{"compound": "GaPSe2S2", "space_group": "P222", "method": "derived from DFT (r²SCAN)", "Eg (r2SCAN starting point of G0W0) [eV]": 2.09}